| crystal | symmetry | case | theory | remark | result |
|---|---|---|---|---|---|
| Sr2Zr3O8 | C2/m | F_O, crystallographic position 8j, x/a = 0.1, y/b = 0.22, z/c = 0.89 | r2SCAN with HSE06 band edges | further charges may be stable | 0–0 transition energy for hole capture starting from charge state 0 4.78 eV; relaxation energy E_rel (hole capture, initial charge 0) 1.09 eV; average phonon energy for hole capture in charge state 0 63 meV; Huang–Rhys factor S (lower bound, hole capture, q = 0) 17.4; classical activation energy for non-radiative capture of a hole by the defect with charge 0 3.12 eV; emission maximum assuming radiative hole capture by a center of charge 0 3.69 eV |
| NdIrAs | I41md | - | DFT-PBEsol | - | calculated energy band gap 0.0 eV |